crystal, space group, theory, result
monoclinic CrO2, C2/m, r2SCAN+U, conventional cell volume (30 atoms) 293.4 Å³
SnZnO2, Cm, SevenNet-0+D3(BJ) (machine-learned potential), conventional cell volume (Z = 6) 385.8 Å³
tetragonal SrAgTeF, P4/nmm, r²SCAN, conventional cell volume (8 atoms) 182.1 Å³
orthorhombic Ag6Au5Sb, Immm, r²SCAN, conventional cell volume (24 atoms) 432.2 Å³
tetragonal ZrSc7Bi4, I-42m, SOGGA, conventional cell volume (Z = 2) 565.3 Å³
Sr2CrTaO6, Fm-3m, r2SCAN+U, conventional cell volume 492.0 Å³; number of atoms in the cell 40
hexagonal Ag5Si, P-62m, r²SCAN, conventional cell volume (Z = 1) 100.9 Å³
orthorhombic Ba2SnPbRh2Ge4, Amm2, r²SCAN, conventional cell volume 467.9 Å³; number of atoms in the cell 20; volume per atom 23.39 Å³
orthorhombic Ba2CoAlO5, Imma, PBE+U, conventional cell volume (36 atoms) 505.4 Å³
orthorhombic VPd5, Cmmm, WC, conventional cell volume (12 atoms) 171.0 Å³
orthorhombic NaNpCO5, Pmn21, r²SCAN, conventional cell volume 227.4 Å³; number of formula units Z 2; volume per atom 14.21 Å³
trigonal Ag2Cu7, P-31m, EAM (force field), conventional cell volume (Z = 1) 120.3 Å³
LiHg2Si2, P4/mbm, MACE-MPA-0 (machine-learned potential), conventional cell volume (Z = 2) 199.0 Å³
orthorhombic Rb3Y(BO3)2, Pnnm, r²SCAN, conventional cell volume 375.4 Å³; number of atoms in the cell 24
Ga4As3Bi, P-43m, r²SCAN, conventional cell volume (Z = 1) 199.2 Å³
cubic PdBeSi, F-43m, r²SCAN, conventional cell volume 169.9 Å³; number of formula units Z 4